Computed values

According to DFT-r2SCAN, Y2ZrRh2 (space group Immm) has an absorption of a small sphere in water (400 to 700 nm) of 15 μm²/μm³ and an absorption of a small sphere in water (700 to 1350 nm) of 5.1 μm²/μm³.
According to DFT-r2SCAN, Zr3Ni2PdZn3 (space group P-62m) has an absorption of a small sphere in water (400 to 700 nm) of 13 μm²/μm³ and an absorption of a small sphere in water (700 to 1350 nm) of 6.4 μm²/μm³.
According to DFT-r2SCAN, SrCu2In (space group R-3m) has an absorption of a small sphere in water (400 to 700 nm) of 39 μm²/μm³ and an absorption of a small sphere in water (700 to 1350 nm) of 4.5 μm²/μm³.
According to DFT-r2SCAN, Nb2CSe (space group P63/mmc) has an absorption of a small sphere in water (400 to 700 nm) of 19 μm²/μm³ and an absorption of a small sphere in water (700 to 1350 nm) of 4.2 μm²/μm³.
At the DFT-r2SCAN level, Fe3AuN (space group Pm-3m) shows an absorption of a small sphere in water (400 to 700 nm) of 14 μm²/μm³ and an absorption of a small sphere in water (700 to 1350 nm) of 6.2 μm²/μm³.
According to DFT-r2SCAN, Hf3Nb2B6 (space group Cmmm) has an absorption of a small sphere in water (400 to 700 nm) of 12 μm²/μm³ and an absorption of a small sphere in water (700 to 1350 nm) of 6.6 μm²/μm³.
At the DFT-r2SCAN level, Dy2OsB6 (space group Pbam) shows an absorption of a small sphere in water (400 to 700 nm) of 9.5 μm²/μm³ and an absorption of a small sphere in water (700 to 1350 nm) of 3.2 μm²/μm³.
According to DFT-r2SCAN, NiRhIr (space group I4mm) has an absorption of a small sphere in water (400 to 700 nm) of 7.8 μm²/μm³ and an absorption of a small sphere in water (700 to 1350 nm) of 1.7 μm²/μm³.
At the DFT-r2SCAN level, TaNiB2 (space group Pnma) shows an absorption of a small sphere in water (400 to 700 nm) of 14 μm²/μm³ and an absorption of a small sphere in water (700 to 1350 nm) of 4.5 μm²/μm³.
According to DFT-r2SCAN, NpFeRh2 (space group P4/mmm) has an absorption of a small sphere in water (400 to 700 nm) of 12 μm²/μm³ and an absorption of a small sphere in water (700 to 1350 nm) of 5.5 μm²/μm³.
According to DFT-r2SCAN, SrPdPtGa5 (space group Imm2) has an absorption of a small sphere in water (400 to 700 nm) of 18 μm²/μm³ and an absorption of a small sphere in water (700 to 1350 nm) of 3.8 μm²/μm³.
According to DFT-r2SCAN, HfIrPt2 (space group P4/mmm) has an absorption of a small sphere in water (400 to 700 nm) of 7.4 μm²/μm³ and an absorption of a small sphere in water (700 to 1350 nm) of 4.1 μm²/μm³.
At the DFT-r2SCAN level, HfZr3Si2 (space group Fmm2) shows an absorption of a small sphere in water (400 to 700 nm) of 14 μm²/μm³ and an absorption of a small sphere in water (700 to 1350 nm) of 4.9 μm²/μm³.
At the DFT-r2SCAN level, Sr2Mg4Au3In (space group P-4m2) shows an absorption of a small sphere in water (400 to 700 nm) of 30 μm²/μm³ and an absorption of a small sphere in water (700 to 1350 nm) of 3.7 μm²/μm³.
At the DFT-r2SCAN level, CuIn4SbS8 (space group R3m) shows an absorption of a small sphere in water (400 to 700 nm) of 5.6 μm²/μm³ and an absorption of a small sphere in water (700 to 1350 nm) of 0.48 μm²/μm³.
According to DFT-r2SCAN, HfZr2 (space group Pnma) has an absorption of a small sphere in water (400 to 700 nm) of 11 μm²/μm³ and an absorption of a small sphere in water (700 to 1350 nm) of 3.9 μm²/μm³.
At the DFT-r2SCAN level, PtAu4Zn5 (space group P4/mmm) shows an absorption of a small sphere in water (400 to 700 nm) of 21 μm²/μm³ and an absorption of a small sphere in water (700 to 1350 nm) of 1.3 μm²/μm³.
According to DFT-r2SCAN, Sc4SiC2Bi (space group P-6m2) has an absorption of a small sphere in water (400 to 700 nm) of 18 μm²/μm³ and an absorption of a small sphere in water (700 to 1350 nm) of 5.1 μm²/μm³.
According to DFT-r2SCAN, Sr2IrCuIn4 (space group Amm2) has an absorption of a small sphere in water (400 to 700 nm) of 19 μm²/μm³ and an absorption of a small sphere in water (700 to 1350 nm) of 6.2 μm²/μm³.
According to DFT-r2SCAN, TmNi4In (space group F-43m) has an absorption of a small sphere in water (400 to 700 nm) of 21 μm²/μm³ and an absorption of a small sphere in water (700 to 1350 nm) of 4.2 μm²/μm³.
According to DFT-r2SCAN, Y6ZnSe2S3 (space group C2/m) has an absorption of a small sphere in water (400 to 700 nm) of 33 μm²/μm³ and an absorption of a small sphere in water (700 to 1350 nm) of 8.8 μm²/μm³.
According to DFT-r2SCAN, HoNiGa2 (space group Cmcm) has an absorption of a small sphere in water (400 to 700 nm) of 16 μm²/μm³ and an absorption of a small sphere in water (700 to 1350 nm) of 5.0 μm²/μm³.
According to DFT-r2SCAN, Ag2ZnGa (space group Imm2) has an absorption of a small sphere in water (400 to 700 nm) of 11 μm²/μm³ and an absorption of a small sphere in water (700 to 1350 nm) of 3.2 μm²/μm³.
At the DFT-r2SCAN level, La5IrSn2 (space group Pbam) shows an absorption of a small sphere in water (400 to 700 nm) of 17 μm²/μm³ and an absorption of a small sphere in water (700 to 1350 nm) of 6.4 μm²/μm³.